crystal	symmetry	functional	result
orthorhombic Mo<sub>3</sub>WV<sub>4</sub>	No. 47	r2SCAN meta-GGA	interband part of Im ε(ω) at a photon energy of 3 eV 22; interband part of Im ε(ω) at a photon energy of 5 eV 18
hexagonal GaNi<sub>3</sub>Te<sub>2</sub>	No. 194	r²SCAN+rVV10	interband part of Im ε(ω) at a photon energy of 0.5 eV 61; interband part of Im ε(ω) at a photon energy of 0.75 eV 34; interband part of Im ε(ω) at a photon energy of 1 eV 25; interband part of Im ε(ω) at a photon energy of 1.25 eV 20; interband part of Im ε(ω) at a photon energy of 1.5 eV 9.5; interband part of Im ε(ω) at a photon energy of 2 eV 14